DFT results

Zn<sub>2</sub>SiO<sub>5</sub> (Imm2, orthorhombic), evaluated at temperature T = 600 K by DFT (r2SCAN) → lattice thermal conductivity κ<sub>L</sub> 1.9 W/(m·K), κ<sub>lat</sub> without phonon-isotope scattering 1.9 W/(m·K), lattice thermal conductivity κ<sub>L</sub> for 100 nm grains 1.5 W/(m·K), lattice heat diffusivity 0.70 mm²/s, isochoric volumetric heat capacity 2.72 MJ/(m³ K), anharmonic phonon linewidth as a percentage of phonon frequency (weighted by heat capacity) 8.0
NiFeO(PO<sub>4</sub>) (Pnma, orthorhombic), evaluated at temperature T = 300 K by r2SCAN+U → lattice thermal conductivity κ<sub>L</sub> 4.9 W/(m·K), κ<sub>lat</sub> without phonon-isotope scattering 4.9 W/(m·K), lattice thermal conductivity κ<sub>L</sub> for 100 nm grains 3.5 W/(m·K), lattice heat diffusivity 1.9 mm²/s, isochoric volumetric heat capacity 2.63 MJ/(m³ K), anharmonic phonon linewidth as a percentage of phonon frequency (weighted by heat capacity) 2.1